DFT results

We ran DFT (r2SCAN) on Ti6AlAs2 in P-62m and found that its intensity reflection coefficient at 450 nm is 49 %, its intensity reflection coefficient at 550 nm is 41 %, its intensity reflection coefficient at 633 nm is 60 % and its intensity reflection coefficient at 650 nm is 61 %.

We ran DFT (r2SCAN) on GaSO4F in C2/c and found that its modulus of rigidity is 52.8 GPa, its elastic modulus is 130 GPa, its Poisson coefficient is 0.23, its calculated density is 3.91 g/cc, its bulk modulus is 68.9 GPa and its universal elastic anisotropy (A_U) is 1.3.

We ran DFT (r2SCAN) on InYLa2O6 in P21/c and found that its V_zz at the In nucleus is 3.51 ×10²¹ V/m², its η_Q(In) is 0.71, its In NQCC (absolute value) is 65.5 MHz and its highest pure quadrupole resonance frequency of indium is 10.5 MHz.

When BiAgCa in P4/nmm is calculated with DFT (LDA), the D(E) averaged from about 0.2 eV below to about 0.2 eV above E_F is 0.100 states/eV per atom.

We ran HSE06+SOC on electrons in the conduction band of SrCa6O17P4 in R-3m and found that its thermopower S with 1e+18 carriers/cm³ at 600 K is -511 μV K⁻¹, its thermopower S with 1e+19 carriers/cm³ at 600 K is -315 μV K⁻¹ and its thermopower S with 1e+20 carriers/cm³ at 600 K is -137 μV K⁻¹.

We ran hybrid DFT (HSE06) on ordered Mg0.75Cd0.25O in Pmmm (keeping the Mg3ZnO4 lattice) and found that its calculated VBM–CBM gap is 3.9 eV.

When rutile molybdenum dioxide is calculated with r²SCAN+U, the largest site-resolved magnetic moment is 1.24 μ_B, the magnetization is 0.67 T, the Fermi-level spin polarization magnitude is 100 % and the FM stabilisation energy against the most favourable competing order is 95 meV per magnetic atom.

We ran hybrid DFT (HSE06) on NiCaSi2 in P63/mmc and found that its calculated VBM–CBM gap is 0.0 eV.

We ran HSE06+SOC on electrons in the conduction band of cubic struvite analogue CsMgAsO4·6H2O and found that its thermopower S with 1e+18 carriers/cm³ at 600 K is -495 μV K⁻¹, its thermopower S with 1e+19 carriers/cm³ at 600 K is -299 μV K⁻¹ and its thermopower S with 1e+20 carriers/cm³ at 600 K is -125 μV K⁻¹.

We ran DFT (r2SCAN) on the (110) surface of CuNiSc2 in P4/mmm (NSP calculation) and found that its surface energy σ is 1.4 J/m2.

We ran DFT (r2SCAN) on PtRhCoFe in I-4m2 and found that its volume-normalised absorption cross-section of a small spherical particle in water over 400–700 nm is 10 μm²/μm³ and its volume-normalised absorption cross-section of a small spherical particle in water over 700–1350 nm is 4.4 μm²/μm³.

When Cu5YO4 in C2/c is calculated with DFT (r2SCAN), the calculated density is 5.96 g/cc, the energy above the convex hull of competing phases is 33 meV/atom and the cohesive energy is 4.82 eV atom⁻¹.

When CuLaBaO4 in I4mm is calculated with DFT (r2SCAN) (remark: without LO-TO splitting), the highest phonon wavenumber at q = 0 (without LO–TO splitting) is 552 1/cm.

When NpEuO4 in R-3m is calculated with r²SCAN+U, the product of resistivity and electron mean free path along the least favourable axis is 534 ×10⁻¹⁶ Ω m² and the transport spin polarization P_t is 100 %.

We ran OFR2 on CrV2Si6 in C222 ((100)-plane biaxial strain: +2%) and found that its D(E) averaged from about 0.2 eV below to about 0.2 eV above E_F is 0.605 states/eV per atom.

We ran DFT (PBEsol) on AuYO2 in P63/mmc ((0001)-plane biaxial strain: -0.5%) (remark: doubtful: the run may have ended in a false, metastable or unconverged electronic or spin state) and found that its mean electronic dielectric constant ε_∞ is 5.739.

We ran r²SCAN+SOC on ordered BaZn0.5Cd0.5 in Imm2 and found that its mean Fermi speed is 3.906 10⁵ m/s.

When CuSe2 (copper diselenide) in C2/m is calculated with DFT (r2SCAN), the DOS at the Fermi level is 0.49 per eV per atom.

We ran DFT (r2SCAN) on La2Fe in Pnma and found that its net magnetization is 0.0 Bohr magnetons per atom.

When Cs3NaCr2Br9 in P-3m1 is calculated with r²SCAN+U+rVV10, the V_zz at the Na nucleus is -0.37 ×10²¹ V/m², the η_Q(Na) is 0.14, the Na NQCC (absolute value) is 0.927 MHz, the highest pure quadrupole resonance frequency of sodium is 0.465 MHz, the V_zz at the Cr nucleus is -5.38 ×10²¹ V/m² and the η_Q(Cr) is 0.02.

When gold-197 Mössbauer spectra of AuNi4Ho in F-43m is calculated with DFT (r2SCAN), the electric quadrupole splitting at the gold nucleus is 0.00 mm/s.

When Th2(BO4)(PO4) in P21/c is calculated with DFT (r2SCAN), the average partial charge on thorium by Bader partitioning is 2.90 e, the average partial charge on boron by Bader partitioning is 2.43 e, the average partial charge on phosphorus by Bader partitioning is 3.88 e and the average partial charge on oxygen by Bader partitioning is -1.51 e.

When Zn3CuSc3Si2 in P-62m is calculated with DFT (PBEsol) (remark: without LO-TO splitting), the highest phonon wavenumber at q = 0 (without LO–TO splitting) is 352 1/cm.

We ran r²SCAN+U shifted to the HSE06 gap on UYCl6 in R-3 and found that its long-wavelength index of refraction is 1.80, its optical permittivity ε_opt is 3.25, its optical constant n at 589 nm is 1.86, its static electronic birefringence is 0.009, its birefringence (λ = 589 nm) is 0.014 and its ν_d is 16.